Task: estimate the DFT-LDA result for GeSi3 in No. 10.
Answer: unit cell volume 161.8 Å³ and number of formula units Z 2

Task: estimate the PET-OMat-S (machine-learned potential) result for Sn3Pd2Ni6Sb in No. 25.
Answer: unit cell volume (Z = 1) 197.8 Å³

Q: What does DFT-LDA give for MoPbF6 in No. 166?
A: The conventional cell volume (hexagonal axes) is 313.0 Å³ and the number of atoms in the cell is 24.

Task: estimate the r2SCAN meta-GGA result for Au4CuRb7O2 in No. 71.
Answer: unit-cell volume (28 atoms) 858.5 Å³

Q: What does DFT-LDA give for BAl3As4 in R3m?
A: The unit-cell volume (hexagonal axes, 24 atoms) is 483.4 Å³.

Task: estimate the PET-OMat-S (machine-learned potential) result for Cu2SiSe3 in No. 9.
Answer: unit cell volume (Z = 4) 510.8 Å³

Q: What does DFT-LDA give for AlMnCr in No. 107?
A: The unit cell volume is 68.23 Å³ and the number of atoms in the cell is 6.

Task: estimate the PET-OMAD-S (machine-learned potential) result for SrSe2 in No. 58.
Answer: volume of the unit cell 194.5 Å³, number of atoms in the cell 6 and volume per atom 32.42 Å³

Q: What does GFN1-xTB (tight binding) give for WMoNbSSe5 in No. 8?
A: The unit cell volume is 326.2 Å³ and the number of atoms in the cell is 18.

Q: What does r2SCAN meta-GGA give for Fe2CoB2 in P4/mbm?
A: The cell volume (10 atoms) is 86.40 Å³.

Task: estimate the HSE06 hybrid DFT result for ZnMg3SeTe3 in No. 8.
Answer: unit cell volume 490.7 Å³ and number of atoms in the cell 16

Task: estimate the r2SCAN+rVV10+SOC result for Cu3ScP2 in No. 164.
Answer: conventional cell volume (Z = 1) 82.39 Å³ and volume per atom 13.73 Å³

Q: What does SevenNet-0 (machine-learned potential) give for UNaK2Br6 in No. 225?
A: The unit cell volume (Z = 4) is 1542 Å³.

Q: What does r2SCAN meta-GGA give for UGe3 in No. 221?
A: The unit cell volume is 73.13 Å³ and the number of atoms in the cell is 4.

Q: What does PET-MAD-S 1.6 (machine-learned potential) give for Ga2RbKF6 in No. 1?
A: The unit cell volume is 181.8 Å³ and the number of atoms in the cell is 10.

Task: estimate the MACE-MPA-0 (machine-learned potential) result for AlTi4N3 MAX phase.
Answer: unit cell volume (Z = 2) 181.1 Å³ and volume per atom 11.32 Å³

Q: What does GGA-PBEsol give for BaPb2Nb2O8 in R3m?
A: The cell volume (hexagonal axes) is 647.4 Å³ and the number of atoms in the cell is 39.

Task: estimate the r2SCAN meta-GGA result for YMg3Ga2 in Immm.
Answer: conventional cell volume 521.8 Å³ and number of formula units Z 4

Task: estimate the HSE06 hybrid DFT result for AlTlO2 in No. 227.
Answer: volume of the conventional unit cell (Z = 8) 514.2 Å³

Q: What does SOGGA give for CuAgLi in No. 44?
A: The conventional cell volume (6 atoms) is 82.05 Å³.

Task: estimate the r2SCAN meta-GGA result for Nb4TaN5 in No. 12.
Answer: cell volume V (20 atoms) 216.7 Å³ and volume per atom 10.83 Å³

Task: estimate the DFT-LDA result for rutile NbO2 in P42/mnm.
Answer: cell volume V (Z = 2) 70.48 Å³

Task: estimate the HSE06 hybrid DFT result for ZnCd2Mg3S6 in No. 156.
Answer: unit cell volume 277.9 Å³, number of formula units Z 1 and volume per atom 23.16 Å³

Q: What does HSE06 hybrid DFT give for V2K2Br5Cl in No. 38 (remark: not the ground state)?
A: The cell volume is 607.2 Å³ and the number of formula units Z is 2.